{"compound": "Pd(111) on Ta3N5(011) (pseudobrookite structure)", "method": "r2SCAN+rVV10", "remark": "this method failed its lab check", "separation work [J/m2]": 1.92, "work of adhesion W_ad (at most 2γ_metal) [J/m2]": 1.92, "equilibrium wetting angle θ_eq [deg]": 89}